NiIrF6 (space group R-3) by Meep, on r²SCAN with the gap of HSE06 => extinction ratio of the wire grid at 248 nm 3.1 dB, wire-grid transmission for the passed polarisation at 248 nm 83 %
Mg2V3O8 (space group C2/m) by Meep, on r²SCAN+U with the gap of HSE06 => extinction ratio of the wire grid at 248 nm 20.2 dB, wire-grid transmission for the passed polarisation at 248 nm 53 %